Simulation summary

Within r2SCAN+D3(BJ)-ATM, an atomically thin sheet of astatine (At) in Cmce (4 layers) is found to have a cleavage energy of 0.22 J/m2.
An atomically thin sheet of Mg2Al2Se3Te2 in P-3m1 (1 layer) was studied in MACE-MPA-0+D3(BJ) (machine-learned potential), where its cleavage energy equals 0.25 J/m2.
An atomically thin sheet of TiSn2Se6 in C2/m (1 layer) was studied in r2SCAN+D3(BJ), where its cleavage energy equals 0.31 J/m2.
An atomically thin sheet of ThSe2Cl2 in C2/m (2 layers) was studied in PET-MAD-S 1.6+D3(BJ) (machine-learned potential), where its cleavage energy equals 0.25 J/m2.
An atomically thin sheet of In6TeS2Se3 in Cm (2 layers) was studied in PET-OMAD-S+D3(BJ) (machine-learned potential), where its cleavage energy equals 0.48 J/m2.
A sheet of SnPtS2Se2 in C2/m (1 layer) was studied in r2SCAN+D3(BJ), where its cleavage energy equals 0.35 J/m2.
An atomically thin sheet of PoBiBr in P3m1 (3 layers) was studied in r2SCAN+D3(BJ), where its cleavage energy equals 0.50 J/m2.
Within MACE-MPA-0+D3(BJ) (machine-learned potential), an atomically thin sheet of LuScS2Br2 in Pmm2 (2 layers) is found to have a cleavage energy of 0.28 J/m2.
An atomically thin sheet of CaTlTeI in R3m (3 layers) was studied in rVV10, where its cleavage energy equals 0.65 J/m2.
Within rVV10, an atomically thin sheet of plumbous iodide (PbI2) in P3m1 (2 layers) is found to have a cleavage energy of 0.26 J/m2.
Within r2SCAN+D3(BJ), an atomically thin sheet of VTeI in P21/m (2 layers) is found to have a cleavage energy of 0.32 J/m2.
An atomically thin sheet of HfPtSe2Te2 in Cm (3 layers) was studied in rVV10, where its cleavage energy equals 0.46 J/m2.
An atomically thin sheet of Pd3V2S8 in P-3m1 (2 layers) was studied in HSE06+D3, where its cleavage energy equals 0.28 J/m2.
A sheet of In6Ga2TeSe7 in Cm (1 layer) was studied in rVV10, where its cleavage energy equals 0.33 J/m2.
Within r2SCAN+D3(BJ), a sheet of Ta2BSe2 in R-3m (2 layers) is found to have a cleavage energy of 0.56 J/m2.
A sheet of MnCr2O8 in P-3 (1 layer) was studied in rVV10, where its cleavage energy equals 0.32 J/m2.
Within r2SCAN+D3(BJ), a sheet of GaSF in R3m (4 layers) is found to have a cleavage energy of 1.10 J/m2.
Within HSE06+D3, an atomically thin sheet of ordered Hf0.6Zr0.4S1.6Te0.4 in Cm (1 layer) is found to have a cleavage energy of 0.22 J/m2.
An atomically thin sheet of TiMo2S5Se in Cm (1 layer) was studied in r2SCAN+D3(BJ), where its cleavage energy equals 0.46 J/m2.
An atomically thin sheet of ordered VSnS2.5Se1.5 in Cm (2 layers) was studied in rVV10, where its cleavage energy equals 0.41 J/m2.
Within r2SCAN+rVV10, an atomically thin sheet of Bi2SbGaTe6 in Pm (1 layer) is found to have a cleavage energy of 0.33 J/m2.
Within r2SCAN+D3(BJ)-ATM, an atomically thin sheet of GeAsSe in C2/m (2 layers) is found to have a cleavage energy of 0.32 J/m2.
Within HSE06+D3, an atomically thin sheet of ordered Hf0.5Zr0.5SSe in Cm (3 layers) is found to have a cleavage energy of 0.24 J/m2.
Within r2SCAN+D3(BJ), an atomically thin sheet of TiSnSSe3 in Cm (2 layers) is found to have a cleavage energy of 0.35 J/m2.
An atomically thin sheet of ordered GeSe0.5Te0.5 in Pmc21 (3 layers) was studied in r2SCAN+rVV10 (remark: doubtful: the cells may differ in a second way, such as a distortion that only some of them made, so their differences needn't come from the stated change), where its cleavage energy equals 0.58 J/m2.
A sheet of WReS4 in P-1 (1 layer) was studied in r2SCAN+D3(BJ), where its cleavage energy equals 0.41 J/m2.
Within rVV10, an atomically thin sheet of SnGeSe3 in P21/c (2 layers) is found to have a cleavage energy of 0.49 J/m2.
Within r2SCAN+D3(BJ), an atomically thin sheet of ZnPS3 in P-1 (1 layer) is found to have a cleavage energy of 0.28 J/m2.
Within r2SCAN+D3(BJ), an atomically thin sheet of Sb6SeTe8 in C2/m (2 layers) is found to have a cleavage energy of 0.32 J/m2.
Within MACE-MPA-0+D3(BJ) (machine-learned potential), an atomically thin sheet of ordered Hf0.5Zr0.5S2 in C2/m (1 layer) is found to have a cleavage energy of 0.41 J/m2.
Within LDA, an atomically thin sheet of dithallium oxide (Tl2O) in R-3m (1 layer) is found to have a cleavage energy of 0.32 J/m2.
A sheet of Mo2SSe2Te in Cm (2 layers) was studied in HSE06+D3, where its cleavage energy equals 0.34 J/m2.